## trigonal Cd1 Hg1 Se1 Te1 (space group P3m1, #156)
PET-MAD-S 1.6 (machine-learned potential) results
volume of the conventional unit cell: 258.8 Å³
number of formula units Z: 2
volume per atom: 32.35 Å³

## cubic Bi1 Nb1 Rh1 (space group F-43m, #216)
PET-OMat-S (machine-learned potential) results
cell volume V: 258.1 Å³
number of atoms in the cell: 12

## trigonal Mo2 S4 Tl1 (space group P-3m1, #164)
r2SCAN meta-GGA results
unit-cell volume (7 atoms): 141.5 Å³

## Si8Ge3C3Sn2 (space group P3m1)
MACE-MPA-0 (machine-learned potential) results
remark: doubtful: it relaxed to a cell whose proportions differ from the given one's by over 8%
unit cell volume (Z = 1): 291.8 Å³

## trigonal Ir1 Ru1 (space group P-3m1, #164)
DFT (PBEsol) results
conventional cell volume (Z = 2): 54.80 Å³

## monoclinic Cl2 F1 Fe1 (space group C2/c, #15)
r²SCAN+U results
volume of the unit cell: 317.8 Å³
number of formula units Z: 4

## orthorhombic Cu5 Nb1 (space group Cmmm, #65)
r2SCAN meta-GGA results
unit-cell volume: 152.3 Å³
number of formula units Z: 2
volume per atom: 12.69 Å³

## triclinic Ag1 In1 Mn1 S3 (space group P1, #1)
DFT (PBEsol) results
cell volume: 134.4 Å³
number of atoms in the cell: 6

## hexagonal Bi1 Mg14 Mn1 (space group P-6m2, #187)
r2SCAN meta-GGA results
volume of the unit cell (Z = 1): 358.7 Å³

## rhombohedral Li1 O2 Sm1 (space group R-3m, #166)
DFT (PBEsol) results
volume of the conventional unit cell (hexagonal axes): 189.3 Å³
number of atoms in the cell: 12

## cubic Fe1 O4 V1 (space group F-43m, #216)
r2SCAN meta-GGA results
unit cell volume (24 atoms): 549.8 Å³
volume per atom: 22.91 Å³

## Pb2GeS3 (space group P3m1)
DFT (PBEsol) results
unit cell volume (Z = 2): 279.8 Å³

## cubic Cd4 Pd1 Y1 (space group F-43m, #216)
r²SCAN-L results
cell volume V: 519.4 Å³
number of atoms in the cell: 24

## tetragonal C1 Hf1 Si1 Zr1 (space group P4/mmm, #123)
PET-OMat-S (machine-learned potential) results
cell volume (Z = 1): 64.52 Å³
volume per atom: 16.13 Å³

## Sr3La4O9 (space group R3)
r2SCAN meta-GGA results
cell volume (hexagonal axes): 893.3 Å³
number of formula units Z: 3

## RhZr2 (space group I4/mcm)
HSE06 hybrid DFT results
cell volume (Z = 4): 238.8 Å³
volume per atom: 19.90 Å³

## cubic Nb1 W1 (space group Fd-3m, #227)
rev-vdW-DF2 results
unit cell volume: 267.6 Å³
number of formula units Z: 8
volume per atom: 16.72 Å³

## monoclinic Al1 O4 P1 (space group Cc, #9)
r2SCAN meta-GGA results
unit cell volume: 377.0 Å³
number of formula units Z: 4

## orthorhombic Cu1 Rb1 S2 Zn1 (space group Cmme, #67)
DFT (PBEsol) results
volume of the unit cell (20 atoms): 447.3 Å³
volume per atom: 22.36 Å³

## tetragonal Bi1 Mg5 Pd6 (space group P4/mmm, #123)
r2SCAN meta-GGA results
volume of the conventional unit cell (12 atoms): 199.6 Å³

## RbCuO (space group I4/mmm)
r²SCAN+rVV10 results
unit cell volume: 509.8 Å³
number of atoms in the cell: 24

## rhombohedral Al1 Ga1 O3 (space group R3, #146)
r2SCAN meta-GGA results
cell volume V (hexagonal axes): 286.0 Å³
number of formula units Z: 6
volume per atom: 9.532 Å³

## triclinic Be2 F6 K1 Li1 (space group P1, #1)
r²SCAN+rVV10 results
unit cell volume: 121.5 Å³
number of formula units Z: 1

## tetragonal O1 Pd1 Ti2 Zr1 (space group I4/mcm, #140)
r2SCAN meta-GGA results
volume of the unit cell: 294.2 Å³
number of atoms in the cell: 20
volume per atom: 14.71 Å³

## monoclinic Al6 Ta1 (space group C2/m, #12)
DFT (PBEsol) results
cell volume V: 228.8 Å³
number of atoms in the cell: 14

## GaC (space group P63/mmc)
DFT (PBE) results
remark: doubtful
unit cell volume: 51.06 Å³
number of atoms in the cell: 4

## orthorhombic Al1 P3 Si1 (space group Pnma, #62)
MACE-MPA-0 (machine-learned potential) results
cell volume V (Z = 4): 363.4 Å³
volume per atom: 18.17 Å³

## rhombohedral Co2 Pd1 Rh1 Se6 (space group R3, #146)
r2SCAN meta-GGA results
unit-cell volume (hexagonal axes): 546.9 Å³
number of formula units Z: 3

## AlTaGe (space group P4/nmm)
DFT (PBEsol) results
cell volume: 103.6 Å³
number of formula units Z: 2

## hexagonal As2 Fe1 Nb6 (space group P-62m, #189)
SevenNet-0 (machine-learned potential) results
conventional cell volume (9 atoms): 149.8 Å³

## TaPdNi2 (space group P4/mmm)
r2SCAN meta-GGA results
conventional cell volume (4 atoms): 52.82 Å³

## orthorhombic Al1 In2 Pd1 Pt2 Ti3 (space group Amm2, #38)
r2SCAN meta-GGA results
cell volume V: 304.3 Å³
number of atoms in the cell: 18
volume per atom: 16.90 Å³